Computed values

At the r2SCAN level, Fᵢ migration in zinc-blende CdTe (F4̄3m) (1- charge state) shows a ΔEm for 3D migration of 0.98 eV. According to r2SCAN on a learned potential's paths, migration of the Sc vacancy in Nb1 O4 Sc1 (C2/m) (ion charge: 3, path: the easiest) has an Em of 1.83 eV. At the RPA+ on r2SCAN's orbitals level, Niᵢ migration in cuprite Cu₂O (1+ charge state, unpaired electrons: 1) (remark: r2SCAN's gap at that k-point is only 0.39 eV in one structure, and the RPA is unsure at small gaps; this method missed its lab check) shows a ΔEm for three-dimensional migration of 0.44 eV. At the RPA+ on r2SCAN's orbitals level, Fᵢ migration in rhombohedral LaAlO₃ (1+ charge state) (remark: r2SCAN's barrier changed by +0.34 eV from the smaller supercell to the larger, so it may not be converged in the cell's size; At the highest saddle the closed shell isn't the lowest electronic state; this method missed its lab check) shows an Em in the (0 0 1) plane of 2.62 eV. According to r2SCAN, diffusion of the Mg(Cu)-V(Cu) complex in fcc Cu (Fm3̄m) has a ΔEm for 3D migration of 0.81 eV, a highest transition state energy for dopant hopping of 0.34 eV, an activation energy for diffusion of 1.82 eV, a vacancy formation energy of 1.18 eV and a binding energy of the solute-vacancy pair (positive when bound) of 0.17 eV. At the CCSD(T) embedded in RPA+ level, Coᵢ migration in ordered ferroelectric HfZrO₄ (3+ charge state) (remark: At the highest saddle the closed shell isn't the lowest electronic state; If the spin changes on the way, to 2 unpaired electrons, the barrier in r2SCAN in the smaller cell could be as low as 3.18 eV; If the spin changes on the way, to 4 unpaired electrons, the barrier in r2SCAN could be as low as 2.86 eV; If the spin changes on the way, to 4 unpaired electrons, the barrier in HSE06 could be as low as 2.88 eV; this method missed its lab check) shows a migration barrier along [1 0 0] of 3.77 eV. According to r2SCAN on a learned potential's paths, migration of the Cu vacancy in chalcopyrite CuAlS₂ (ion charge: 1, path: the easiest) has an Em of 0.93 eV. According to RPA+ on r2SCAN's orbitals, Liᵢ migration in zinc-blende GaSb (1+ charge state) has a ΔEm for three-dimensional migration of 0.39 eV. At the r2SCAN level, Mnᵢ migration in bixbyite Y₂O₃ (Ia3̄) (3+ charge state, unpaired electrons: 4) (remark: r2SCAN's barrier changed by -0.33 eV from the smaller supercell to the larger, so it may not be converged in the cell's size) shows a ΔEm for 3D migration of 0.97 eV. According to r2SCAN, Caᵢ migration in 3C-SiC (F4̄3m) (2+ charge state) has a ΔEm for 3D migration of 1.53 eV. At the r2SCAN on a learned potential's paths level, Ta migration by the vacancy mechanism in Ta3Ge (P42/n) (path: the easiest) shows an Em of 2.26 eV. At the HSE06 level, Hfᵢ migration in orthorhombic YF₃ (Pnma) (2+ charge state) (remark: At the highest saddle the closed shell isn't the lowest electronic state) shows a migration barrier along [0 1 0] of 1.16 eV. At the r2SCAN+rVV10 on a learned potential's paths level, Te migration by the interstitial mechanism in MgCd7Te8 (F-43m) (path: the easiest) shows an Em of 0.26 eV. According to r2SCAN, diffusion of the Ti(In)-V(In) complex in zinc-blende InP (F4̄3m) (2- charge state) has a ΔEm for 3D migration of 1.53 eV and a highest transition state energy for dopant hopping of 1.28 eV. At the RPA+ on r2SCAN's orbitals level, Tiᵢ migration in zinc-blende ZnS (1+ charge state, unpaired electrons: 3) (remark: If the spin changes on the way, to 1 unpaired electrons, the barrier in r2SCAN could be as low as 1.22 eV; If the spin changes on the way, to 1 unpaired electrons, the barrier in HSE06 could be as low as 1.34 eV; this method missed its lab check) shows a ΔEm for three-dimensional migration of 1.54 eV. According to RPA+ on HSE06's orbitals, H migration by the interstitial mechanism in C (diamond-cubic, charge +1) has a ΔEm for three-dimensional migration of 0.18 eV. According to r2SCAN, Hᵢ migration in ordered zinc-blende SiGe (F4̄3m) (1- charge state) has a ΔEm for 3D migration of 0.88 eV. At the HSE06 on a learned potential's paths level, migration of the Sr vacancy in scheelite SrWO₄ (ion charge: 2, path: the easiest) shows an Em of 1.70 eV. According to r2SCAN, Cuᵢ migration in zircon-type HfSiO₄ (I4₁/amd) (2+ charge state, unpaired electrons: 1) has a migration barrier along [0 0 1] of 0.33 eV and a migration barrier ΔEm in all three dimensions (upper limit) of 2.37 eV. According to HSE06, Nᵢ migration in diamond-cubic Ge (1+ charge state) (remark: The final single points moved r2SCAN's barrier by -0.13 eV, so it depends on the k-points, or on which electronic state a run finds) has a ΔEm for three-dimensional migration of 0.90 eV.